derived from perturbation theory for the dielectric response (r2SCAN) predicts that NbO$_2$I in P4mm, #99 has a largest principal value of Z*(Nb) of 9.78 e and a maximum principal refractive index n$_{max}$ of 2.41.
r2SCAN+rVV10 predicts that CaMgCdBr$_6$ in P312, #149 has a ρ$_{calc}$ of 4.14 g/cm3, an E$_{hull}$ (compound itself excluded from the hull) of 13 meV atom⁻¹ and a cohesive energy E$_c$ of 3.26 eV per atom.
DFT (PBEsol) gives w-boron nitride ((11$\bar{2}$0) biaxial strain, ε = +0.8%) a Poisson's ratio (Voigt–Reuss–Hill average) of 0.114, a polycrystalline P-wave velocity of 15.88 km/s, a transverse elastic wave velocity in the polycrystal of 10.48 km/s and a θ$_D$ from elastic constants of 1883 K. In experiments on unstrained BN (cubic, F-43m), the Poisson's ratio is 0.12. In experiments on unstrained BN (wurtzite, P63mc), the longitudinal speed of sound is 16000 m/s, or 16 km/s (orientational average, inelastic X-ray scattering), the transverse speed of sound is 11450 m/s (orientational average, inelastic X-ray scattering) and the Debye temperature is 1400 K (300 K).
r2SCAN+U gives WMoF$_6$ in Fm$\bar{3}$m, #225 a calculated minimum direct band gap of 4.13 eV.
PET-OMat-S (machine-learned potential) gives NbCuRhAl in P4mm, #99 a ΔE$_f$ of -0.4 eV per atom.
r2SCAN+rVV10 predicts that Ga$_4$P$_4$Se$_3$S$_{13}$ in P1, #1 has a ρ$_{calc}$ of 3.08 g/cm3 and an E$_{hull}$ (compound itself excluded from the hull) of 10 meV atom⁻¹.
r2SCAN0 gives cesium silicofluoride in P$\bar{3}$m1, #164 a calculated energy band gap of 10.9 eV.
r2SCAN+U gives Ni2CrO5 in I41/amd a volume per atom of 12 A^3/atom.
DFT (r2SCAN) gives Sr$_4$Cr$_3$O$_7$ in Immm, #71 a ΔE$_f$ of -2.6 eV per atom.
r2SCAN+rVV10 predicts that CsRbPtGe in R3m has a ρ$_{calc}$ of 4.91 g/cm3 and a cohesive energy E$_c$ of 3.19 eV per atom.
r2SCAN+U predicts that Sr$_9$FeO$_{10}$ in P2$_1$/m, #11 has a ρ$_{calc}$ of 4.91 g/cm3 and an E$_{hull}$ (compound itself excluded from the hull) of 45 meV atom⁻¹.
DFT (PBEsol) gives L12 NbRu3 in Pm-3m (at 5 GPa) a lowest zone-centre optic mode frequency (negative when imaginary) of 149.7 cm-1.